{"compound": "Ta6Nb3Te2S3", "space_group": "P21/m", "method": "r²SCAN", "cell volume V (28 atoms) [Å³]": 534.0, "volume per atom [Å³]": 19.07}
{"compound": "Cu3Pt2", "space_group": "P-3m1, trigonal", "method": "AM05", "volume of the conventional unit cell [Å³]": 73.55, "number of formula units Z": 1}
{"compound": "Cr2GaB", "space_group": "P63/mmc", "method": "r²SCAN", "volume of the unit cell (8 atoms) [Å³]": 92.08, "volume per atom [Å³]": 11.51}
{"compound": "CaCdMg2Se3Te", "space_group": "Immm, orthorhombic", "method": "HSE", "volume of the conventional unit cell (Z = 2) [Å³]": 388.4}
{"compound": "CsKSe2Zn", "space_group": "P-4m2, tetragonal", "method": "GGA-PBEsol", "volume of the conventional unit cell (5 atoms) [Å³]": 155.6}
{"compound": "In2SiTe5", "space_group": "Cmc21", "method": "r2SCAN+rVV10", "cell volume (Z = 4) [Å³]": 1106, "volume per atom [Å³]": 34.55}
{"compound": "Nb2PtV2", "space_group": "Cm, monoclinic", "method": "r²SCAN", "cell volume [Å³]": 154.9, "number of formula units Z": 2}
{"compound": "As3Cd4Na", "space_group": "P4/mmm, tetragonal", "method": "r²SCAN", "conventional cell volume (8 atoms) [Å³]": 204.7}
{"compound": "AgCd2GaSe4", "space_group": "Pm, monoclinic", "method": "MS-PBEl", "unit cell volume (8 atoms) [Å³]": 222.0}
{"compound": "Pb3Se4Zn", "space_group": "R-3m, rhombohedral", "method": "PET-OMAD-S (machine-learned potential)", "unit cell volume (hexagonal axes, 24 atoms) [Å³]": 613.5}
{"compound": "BaCu2NSi2", "space_group": "I4/mmm, tetragonal", "method": "r2SCAN+rVV10", "volume of the conventional unit cell (Z = 2) [Å³]": 196.7, "volume per atom [Å³]": 16.39}
{"compound": "CrO10Si4Zn", "space_group": "P4/ncc, tetragonal", "method": "GGA-PBEsol", "volume of the conventional unit cell (Z = 4) [Å³]": 768.6}
{"compound": "CdCuGaHgTe4", "space_group": "I-4, tetragonal", "method": "r²SCAN", "unit cell volume (16 atoms) [Å³]": 499.0}
{"compound": "Hf3Rh4Si4Ti", "space_group": "Pm, monoclinic", "method": "r²SCAN", "volume of the unit cell [Å³]": 183.8, "number of formula units Z": 1, "volume per atom [Å³]": 15.32}
{"compound": "COZr2", "space_group": "P4/mmm, tetragonal", "method": "MS2", "unit cell volume (Z = 1) [Å³]": 49.60}
{"compound": "Br3CdIn", "space_group": "Pnma, orthorhombic", "method": "r2SCAN+rVV10", "volume of the unit cell (Z = 4) [Å³]": 589.0}